crystal  space group  method  remark  KBr–KH mixing energy (Fm-3m endmembers as reference) [meV per atom]
Br3HK4  Pm-3m  PBEsol  doubtful: the cell and its end members may not have kept one structure  38.19